Calculated properties

| compound | space group | method | result |
|---|---|---|---|
| BaAuGe | P-6m2 | DFT-r2SCAN | per-atom electron population of the occupied Ba(5p) states 6.0; centroid of the occupied Ba 5p PDOS (E<sub>F</sub> = 0) -13.43 eV; per-atom electron population of the occupied Au(5d) states 9.7; centroid of the occupied Au 5d PDOS (E<sub>F</sub> = 0) -4.59 eV; per-atom electron population of the occupied Ge(4s) states 1.7; centroid of the occupied Ge 4s PDOS (E<sub>F</sub> = 0) -7.96 eV |
| triclinic V<sub>4</sub>MgO<sub>10</sub> | P-1, no. 2 | r2SCAN+U shifted to the HSE06 gap | long-wavelength refractive index 2.18; ε<sub>∞</sub> 4.73; refractive index at 589 nm 2.28; zero-frequency electronic birefringence Δn(0) 0.250; optical anisotropy Δn (589 nm) 0.292; lowest photon energy with direct absorption coefficient α<sub>dir</sub> ≥ 1 μm⁻¹ 2.80 eV |